DFT results

triclinic Al4TeS5 (P1, triclinic) | PBEsol | unit cell volume 227.0 Å³ | number of formula units Z 1
tetragonal YSc2GaN4 (yttrium scandium gallium nitride) (I4/mmm, tetragonal) | PET-OMAD-S (machine-learned potential) | unit cell volume (Z = 2) 186.5 Å³ | volume per atom 11.66 Å³
B2 PdCu (Pm-3m) | MS1 | unit cell volume (Z = 1) 25.98 Å³ | volume per atom 12.99 Å³
tetragonal Ca2SnO4 (calcium orthostannate) (I4/mmm, tetragonal) | rigid-ion Morse (force field) | volume of the conventional unit cell 191.8 Å³ | number of formula units Z 2
trigonal Al15Ge16VO48 (P312, trigonal) | r2SCAN | unit cell volume (80 atoms) 937.6 Å³
monoclinic GaScSb2S6 (Pm, monoclinic) | PBEsol | unit cell volume 237.7 Å³ | number of formula units Z 1
rhombohedral InS (indium monosulfide) (R3m, rhombohedral) | r2SCAN+D3(BJ) | volume of the unit cell (hexagonal axes) 316.7 Å³ | number of atoms in the cell 12 | volume per atom 26.39 Å³
Sn2Si3Ge5 (R3m) | PET-OMAD-S (machine-learned potential) | unit-cell volume (hexagonal axes) 719.5 Å³ | number of formula units Z 3 | volume per atom 23.98 Å³
monoclinic Ti2ZrS2Se4 (C2, monoclinic) | rVV10 | cell volume (Z = 2) 410.6 Å³
tetragonal Th-Pu-Al compound Th2PuAl2 (P4/mbm, tetragonal) | PBE | unit-cell volume 271.1 Å³ | number of atoms in the cell 10
tetragonal CaBeF4 (calcium fluoroberyllate) (I4_1/amd, tetragonal) | PBE0 | unit cell volume (24 atoms) 291.8 Å³ | volume per atom 12.16 Å³
tetradymite-type Sb2Te2Se | r2SCAN+D4 | cell volume (hexagonal axes) 469.5 Å³ | number of formula units Z 3